Computed values

r²SCAN predicts that TiAgCsO$_{3}$ (C2/c) has an electron effective mass m* of 0.68 m_e. r²SCAN predicts that SnHfS$_{4}$ (Pnc2) has an electron effective mass m* of 0.25 m_e. r2SCAN+rVV10 gives Sn$_{2}$MgTe$_{3}$ (Fddd) an electron effective mass m* of 0.24 m_e. GGA-PBEsol gives ordered MoSe$_{1.5}$Te$_{0.5}$ (P-6m2) an electron effective mass m* of 0.71 m_e. r2SCAN+rVV10 predicts that C9H7ClN2S2 (P21) has an electron effective mass m* of 3.40 m_e. HSE predicts that Ag2PdHg2Cl8 (C2/m) has an electron effective mass m* of 1.54 m_e. r²SCAN gives KCuHfSeS2 (Cmcm) an electron effective mass m* of 0.74 m_e. r2SCAN+rVV10 predicts that ordered GeTe$_{0.25}$Se$_{0.75}$ (R3m) has an electron effective mass m* of 0.24 m_e.